MACE-MPA-0 (machine-learned potential) gives SrMnSnSb in #63 (remark: doubtful: it relaxed to a cell whose proportions differ from the given one's by over 8%) a Debye temperature (elastic) of 187.6 K. GFN1-xTB (tight binding) predicts that Ga6PAs5 in #21 has a Debye temperature (elastic) of 290.2 K.